DFT results

r2SCAN+rVV10 predicts that CsUS₃ (Pm3̄m) has an energy separation to the next valence band of the same spin of 0.00 eV.
DFT-HSE06 predicts that HfNb₃AuIn (P1) has a calculated energy band gap of 0.0 eV.
r2SCAN+SOC predicts that LaFe₂Ga₉ (P6/mmm) has a Fe orbital magnetic moment (spin quantization axis along a) of 0.037 μ_B.
DFT-r2SCAN gives YAu₅ (P6̄2m) a ΔEf of -0.4 eV per atom.
DFT-r2SCAN gives BaHgF₆ (R3̄m) an average QTAIM atomic volume of Ba of 23.1 Å3, an average QTAIM atomic volume of Hg of 14.5 Å3 and an average QTAIM atomic volume of F of 14.5 Å3.
r2SCAN+U gives V₃Si₂O₈ (Pc) a cV(298 K) of 0.641 kJ/(kg K).
r2SCAN shifted to the HSE06 gap predicts that SrSi(BO₃)₂ (R3̄) has an E_onset (direct absorption, α = 1/μm) of 7.88 eV, a calculated absorption onset relative to the band gap of 0.37 eV, an E_onset (direct absorption, α = 10/μm) of 8.17 eV, a direct contribution to the absorption coefficient at 589 nm of 0.00 per μm and an ideal solar cell efficiency for a 0.5 μm thick absorber with direct absorption only of 0.0 %.
GW (G₀W₀@r2SCAN) predicts that MnPO4 (Pnma) has a calculated smallest direct gap of 3.01 eV, a calculated band gap with SOC of 3.02 eV, a quasi-particle pole strength at the valence band top of 0.69 and a QP weight at the CBM of 0.68.
DFT-r2SCAN gives C36 TaCo₂ (P6₃/mmc) a g(EF) of 1.24 per eV per atom.
DFT-PBEsol predicts that Cd₃BeN₂O (P4/mmm) (remark: without LO-TO splitting) has a top zone-centre optical mode of 1188 1/cm.
DFT-r2SCAN predicts that Au₃Ga₂ (P3̄m1) has a volume per atom of 19 A^3/atom.
r2SCAN+rVV10 predicts that HBO₂ (Cc) has a ΔEf of -2.0 eV per atom. In experiments on HBO2 (phase not stated), the formation enthalpy is -794.25 kJ/mol (298.15 K).